Simulation summary

Br₆Cs₂HgSn in R3̄, no. 148 was studied in MACE-MPA-0+D3(BJ) (machine-learned potential), where its lowest optical phonon at the zone centre (negative if imaginary) equals 10.61 cm⁻¹. Au₃CaSi in I4mm, no. 107 was studied in DFT (PBEsol), where its lowest optical phonon at the zone centre (negative if imaginary) equals 53.30 cm⁻¹, its resistivity from phonons at 300 K (in the basal plane) equals 21.32 μΩ cm, its resistivity from phonons at 300 K (along c) equals 19.99 μΩ cm, its electron-phonon coupling constant λ equals 0.581 and its electrons' mean free path at 300 K equals 6.343 nm. Within r2SCAN meta-GGA, Mo2Ru4AgAl in R-3m (-3.6% uniaxial strain along [0001]) is found to have a lowest optical phonon at the zone centre (negative if imaginary) of 119.6 cm⁻¹. Within GFN1-xTB (tight binding), ordered Ge₀.₇Si₀.₃ in Imm2, no. 44 is found to have a lowest optical phonon at the zone centre (negative if imaginary) of 53.65 cm⁻¹. SnTi₃ in Pm3̄n, no. 223 was studied in PET-OMat-S (machine-learned potential), where its lowest optical phonon at the zone centre (negative if imaginary) equals 78.99 cm⁻¹. CdNbNi in F4̄3m, no. 216 was studied in DFT (PBEsol), where its lowest optical phonon at the zone centre (negative if imaginary) equals 183.2 cm⁻¹. BeCdO₂ in P4̄m2, no. 115 was studied in r2SCAN meta-GGA, where its lowest optical phonon at the zone centre (negative if imaginary) equals 165.8 cm⁻¹, its mean electronic relative permittivity equals 4.463 and its long-wavelength refractive index (mean over directions) equals 2.113. BiRhI6 in C2 (-2.25% uniaxial strain along [100]) was studied in rVV10, where its lowest optical phonon at the zone centre (negative if imaginary) equals 21.57 cm⁻¹.